Computed values

| Compound | Space group | Theory | Result | experimental value |
|---|---|---|---|---|
| Co3Fe | Pm-3m, no. 221 | DFT (r2SCAN) | energy above the convex hull 97 meV per atom; atomisation energy per atom 4.72 eV atom⁻¹; total density of states (TDOS) at E_F 0.54 per eV per atom; γ_band 5.04 mJ/(mol K²); mass density 8.73 g/cm^3 | - |
| Ba4Cu6F19 | I23, no. 197 | DFT (r2SCAN) | energy above the convex hull 21 meV per atom; atomisation energy per atom 4.44 eV atom⁻¹; total density of states (TDOS) at E_F 0.24 per eV per atom; γ_band 16.2 mJ/(mol K²); mass density 5.15 g/cm^3 | - |
| Mg5Sc2Y | I4/mmm, no. 139 | DFT (r2SCAN) | energy above the convex hull 6 meV per atom; atomisation energy per atom 2.65 eV atom⁻¹; total density of states (TDOS) at E_F 0.54 per eV per atom; γ_band 10.16 mJ/(mol K²); mass density 2.60 g/cm^3 | - |
| Ta3Ir5 | Cmmm | DFT (r2SCAN) | energy above the convex hull 49 meV per atom; atomisation energy per atom 8.09 eV atom⁻¹; total density of states (TDOS) at E_F 0.56 per eV per atom; γ_band 10.56 mJ/(mol K²); mass density 20.23 g/cm^3; ΔH_f (incl. SOC) -0.661 eV atom⁻¹ | - |
| WSe2 | C2/m | r2SCAN+rVV10 | energy above the convex hull 97 meV per atom; atomisation energy per atom 5.12 eV atom⁻¹; total density of states (TDOS) at E_F 0.13 per eV per atom; γ_band 0.87 mJ/(mol K²); mass density 8.80 g/cm^3; ΔH_f (incl. SOC) -0.502 eV atom⁻¹ | WSe2 (P63/mmc): cohesive energy 5.13 eV per atom (heats of formation), density 9.2 g/cm³, formation enthalpy -185.5 kJ/mol (powder, 298.15 K, fluorine combustion calorimetry) |
| Cr2Rh5Ir | Amm2 | DFT (r2SCAN) | energy above the convex hull 25 meV per atom; atomisation energy per atom 5.31 eV atom⁻¹; total density of states (TDOS) at E_F 0.97 per eV per atom; γ_band 18.24 mJ/(mol K²); mass density 12.43 g/cm^3; ΔH_f (incl. SOC) -0.146 eV atom⁻¹ | - |
| Ag5AsSe6 | C2/m, no. 12 | DFT (r2SCAN) | energy above the convex hull 48 meV per atom; atomisation energy per atom 2.78 eV atom⁻¹; total density of states (TDOS) at E_F 0.52 per eV per atom; γ_band 14.6 mJ/(mol K²); mass density 7.18 g/cm^3 | - |
| BiMgO3 | Pnma, no. 62 | DFT (r2SCAN) | energy above the convex hull 86 meV per atom; atomisation energy per atom 4.27 eV atom⁻¹; total density of states (TDOS) at E_F 0.24 per eV per atom; γ_band 2.90 mJ/(mol K²); mass density 7.86 g/cm^3; ΔH_f (incl. SOC) -1.673 eV atom⁻¹ | - |
| RuScZnZr | P4mm, no. 99 | DFT (r2SCAN) | energy above the convex hull 33 meV per atom; atomisation energy per atom 4.90 eV atom⁻¹; total density of states (TDOS) at E_F 0.66 per eV per atom; γ_band 6.20 mJ/(mol K²); mass density 7.08 g/cm^3 | - |
| Ba14Ir3Au6 | P3m1 | DFT (r2SCAN) | energy above the convex hull 48 meV per atom; atomisation energy per atom 3.54 eV atom⁻¹; total density of states (TDOS) at E_F 0.59 per eV per atom; γ_band 32.0 mJ/(mol K²); mass density 6.87 g/cm^3; ΔH_f (incl. SOC) -0.456 eV atom⁻¹ | - |
| La2Rh3Pt | R-3m | DFT (r2SCAN) | energy above the convex hull 0.0 meV per atom; atomisation energy per atom 5.84 eV atom⁻¹; total density of states (TDOS) at E_F 0.57 per eV per atom; γ_band 8.04 mJ/(mol K²); mass density 11.41 g/cm^3; ΔH_f (incl. SOC) -0.861 eV atom⁻¹ | - |
| Sr2PdAg3Sn4 | P-4m2 | DFT (r2SCAN) | energy above the convex hull 38 meV per atom; atomisation energy per atom 3.37 eV atom⁻¹; total density of states (TDOS) at E_F 0.45 per eV per atom; γ_band 10.6 mJ/(mol K²); mass density 7.17 g/cm^3; ΔH_f (incl. SOC) -0.438 eV atom⁻¹ | - |
| Ni2PdTe3 | P21/m | r2SCAN+rVV10 | energy above the convex hull 51 meV per atom; atomisation energy per atom 3.85 eV atom⁻¹; total density of states (TDOS) at E_F 0.64 per eV per atom; γ_band 9.06 mJ/(mol K²); mass density 7.89 g/cm^3; ΔH_f (incl. SOC) -0.209 eV atom⁻¹ | - |
| CoPd2 | Immm, no. 71 | DFT (r2SCAN) | energy above the convex hull 32 meV per atom; atomisation energy per atom 4.30 eV atom⁻¹; total density of states (TDOS) at E_F 0.61 per eV per atom; γ_band 4.29 mJ/(mol K²); mass density 10.85 g/cm^3 | - |
| In9KRh2 | P6/mmm, no. 191 | DFT (r2SCAN) | energy above the convex hull 0.0 meV per atom; atomisation energy per atom 3.15 eV atom⁻¹; total density of states (TDOS) at E_F 0.17 per eV per atom; γ_band 4.7 mJ/(mol K²); mass density 7.20 g/cm^3 | - |
| Au4Cu5Zn2 | P2/m, no. 10 | DFT (r2SCAN) | energy above the convex hull 81 meV per atom; atomisation energy per atom 3.32 eV atom⁻¹; total density of states (TDOS) at E_F 0.28 per eV per atom; γ_band 7.3 mJ/(mol K²); mass density 12.99 g/cm^3; ΔH_f (incl. SOC) -0.047 eV atom⁻¹ | - |